{"compound": "monoclinic Ti2CuBa3O8", "space_group": "C2/m", "method": "DFT (r2SCAN)", "spacing between the uppermost valence band and the next one of like spin [eV]": 0.65, "depth of the opposite-spin valence-band top below the VBM [eV]": 0.52}